{"compound": "Mg2NiZn2", "space_group": "No. 15", "method": "r²SCAN", "E_hull [meV/atom]": 99, "cohesive energy per atom [eV/atom]": 2.33, "D(E_F) [per eV per atom]": 0.35, "bare electronic specific heat coefficient γ [mJ/(mol K²)]": 4.10, "ρ [g/cm3]": 5.01}
{"compound": "Al3Cu2IrSc3", "space_group": "No. 189", "method": "r²SCAN", "E_hull [meV/atom]": 56, "cohesive energy per atom [eV/atom]": 4.84, "D(E_F) [per eV per atom]": 0.77, "bare electronic specific heat coefficient γ [mJ/(mol K²)]": 16.38, "ρ [g/cm3]": 5.82, "spin-orbit-corrected formation energy per atom [eV/atom]": -0.642}
{"compound": "Fe6Ge6Zr", "space_group": "No. 191", "method": "r²SCAN", "C_V at 50 K [J/(mol K)]": 61, "C_V at 100 K [J/(mol K)]": 181, "C_V at 200 K [J/(mol K)]": 274, "C_V at 298 K [J/(mol K)]": 300, "C_V at 600 K [J/(mol K)]": 318, "C_V at 1000 K [J/(mol K)]": 322}
{"compound": "NNiSiY", "space_group": "No. 129", "method": "r²SCAN", "frequency of the lowest Γ-point optical mode (negative values denote imaginary frequencies) [1/cm]": 137.9, "average linear thermal expansion coefficient at 300 K [×10⁻⁶ K⁻¹]": 8.680, "overall Grueneisen parameter (T = 300 K)": 1.642, "isobaric heat capacity at 300 K [J/(mol K)]": 83.92, "entropy at 298.15 K [J/(mol K)]": 86.96}
{"compound": "HgIn8", "space_group": "No. 139", "method": "r²SCAN", "cohesive energy per atom [eV/atom]": 2.18, "D(E_F) [per eV per atom]": 0.43, "bare electronic specific heat coefficient γ [mJ/(mol K²)]": 9.09, "ρ [g/cm3]": 7.98, "spin-orbit-corrected formation energy per atom [eV/atom]": 0.001}
{"compound": "LaEu2Pt3Pb3", "space_group": "Amm2", "method": "r²SCAN", "E_hull [meV/atom]": 0.0, "cohesive energy per atom [eV/atom]": 4.65, "D(E_F) [per eV per atom]": 0.93, "bare electronic specific heat coefficient γ [mJ/(mol K²)]": 19.80, "ρ [g/cm3]": 12.4, "spin-orbit-corrected formation energy per atom [eV/atom]": -0.881}
{"compound": "Fe3Rh2", "space_group": "R-3m", "method": "r²SCAN", "E_hull [meV/atom]": 60, "cohesive energy per atom [eV/atom]": 5.13, "D(E_F) [per eV per atom]": 0.51, "bare electronic specific heat coefficient γ [mJ/(mol K²)]": 5.95, "ρ [g/cm3]": 9.48}
{"compound": "AlCa2Ga2Pd5", "space_group": "No. 127", "method": "r²SCAN", "E_hull [meV/atom]": 86, "cohesive energy per atom [eV/atom]": 4.14, "D(E_F) [per eV per atom]": 0.31, "bare electronic specific heat coefficient γ [mJ/(mol K²)]": 7.4, "ρ [g/cm3]": 7.42}
{"compound": "Ca3Li4O5", "space_group": "No. 166", "method": "r2SCAN, harmonic, at constant volume", "harmonic heat capacity C_V at 298 K (r2SCAN) [J/(mol K)]": 232}
{"compound": "Bi3In4P", "space_group": "No. 215", "method": "PBEsol", "average linear thermal expansion coefficient at 300 K [×10⁻⁶ K⁻¹]": 3.732, "overall Grueneisen parameter (T = 300 K)": 0.394, "isobaric heat capacity at 300 K [J/(mol K)]": 193.04, "entropy at 298.15 K [J/(mol K)]": 374.48}
{"compound": "Co2RhW", "space_group": "No. 38", "method": "r²SCAN", "E_hull [meV/atom]": 90, "cohesive energy per atom [eV/atom]": 5.72, "D(E_F) [per eV per atom]": 0.51, "bare electronic specific heat coefficient γ [mJ/(mol K²)]": 4.84, "ρ [g/cm3]": 13.37, "spin-orbit-corrected formation energy per atom [eV/atom]": -0.002}
{"compound": "BiPtInO6", "space_group": "P42nm", "method": "r²SCAN", "E_hull [meV/atom]": 79, "cohesive energy per atom [eV/atom]": 4.13, "D(E_F) [per eV per atom]": 0.04, "bare electronic specific heat coefficient γ [mJ/(mol K²)]": 0.81, "ρ [g/cm3]": 9.06, "spin-orbit-corrected formation energy per atom [eV/atom]": -1.042}